First-principles data

RbHgAuS2 in Cmme was studied in GGA-PBEsol, where its unit cell volume (Z = 4) equals 540.2 Å³.
MnPtNi2 in P4/mmm was studied in DFT-LDA, where its cell volume equals 46.78 Å³ and its number of atoms in the cell equals 4.